Calculated properties

Crystal & Symmetry & System & Theory & Remark & Work function [eV] \\
\hline
CsRbPtGe(11-20) slab & P3m1, #156 & - & r²SCAN+rVV10 & - & 2.19 \\
MoReS4 & - & sheet & DFT (r2SCAN) & - & 4.51 \\
VMn & Pm-3m & (110) surface, 8.1 Å film & DFT-PBE & doubtful & 4.74 \\
NiAgIn3(11-20) slab & P3m1, #156 & film thickness 7.0 Å & DFT (LDA) & - & 4.47 \\
β-SrSi2 & I41/amd & (100) surface, 8.8 Å film & DFT-PBEsol & - & 3.17 \\
BaSn(001) slab & Cmcm, #63 & film thickness 14.2 Å & DFT-PBE & - & 2.95 \\
BaAl4(100) slab & I4/mmm, #139 & - & DFT (r2SCAN) & - & 3.42 \\
ordered W0.6Mo0.4(010) slab & Fmmm, #69 & film thickness 4.5 Å & DFT-PBEsol & - & 4.40 \\